Crystal	Space group	Functional	Result
orthorhombic BaMg₅Pt₂ intermetallic	Immm	DFT (PBEsol)	cell volume V (Z = 2) 368.5 Å³
tetragonal La₄Sn₂O (lanthanum tin oxide)	I4/mmm	r2SCAN meta-GGA	cell volume V (14 atoms) 420.7 Å³; volume per atom 30.05 Å³
monoclinic Cd₂CuInSe₄ (cadmium copper indium selenide)	Cm	DFT (PBEsol)	cell volume V (Z = 2) 416.3 Å³; volume per atom 26.02 Å³
rhombohedral Ga₂O₃ (gallium oxide)	R3m	r2SCAN meta-GGA	cell volume V (hexagonal axes) 154.0 Å³; number of atoms in the cell 15
Ta7W	R-3m	r2SCAN meta-GGA	cell volume V (hexagonal axes) 426.7 Å³; number of atoms in the cell 24
cubic NbNi₂ intermetallic	Fd3̄m	HSE06 hybrid DFT	cell volume V (24 atoms) 303.3 Å³
YMg3Zn8	P3m1	r2SCAN meta-GGA	cell volume V 201.6 Å³; number of atoms in the cell 12
c-boron nitride	-	PET-MAD-S 1.6 (machine-learned potential)	cell volume V (8 atoms) 46.84 Å³
Cu6BiSn	P-6m2	DFT (PBEsol)	cell volume V (8 atoms) 117.5 Å³
orthorhombic Na₂CaCdSb₂ (sodium calcium cadmium antimonide)	Pmc2₁	r2SCAN meta-GGA	cell volume V (12 atoms) 335.5 Å³
orthorhombic Ag₂Ga₂Te₃Se	Fmm2	DFT (PBEsol)	cell volume V 909.8 Å³; number of atoms in the cell 32
rhombohedral HgIn₄As₄Se	R3m	HSE06 hybrid DFT	cell volume V (hexagonal axes, 30 atoms) 860.2 Å³
La4P3Se	Cmmm	r²SCAN+rVV10	cell volume V 443.8 Å³; number of formula units Z 2
tetragonal RuCo₆Zn intermetallic	P4/mmm	DFT (PBEsol)	cell volume V 86.87 Å³; number of formula units Z 1
Zn6STe5	P1	MACE-MPA-0 (machine-learned potential)	cell volume V 336.6 Å³; number of atoms in the cell 12; volume per atom 28.05 Å³
cubic MnCoNiGe (manganese cobalt nickel germanide)	F4̄3m	MACE-MPA-0 (machine-learned potential)	cell volume V (Z = 4) 193.0 Å³